Computed values

DFT-r2SCAN gives Ag6Co2Ti3Zr5 (I4mm, No. 107) (remark: doubtful) a unit-cell volume of 576.1 Å³ and a number of formula units Z of 2.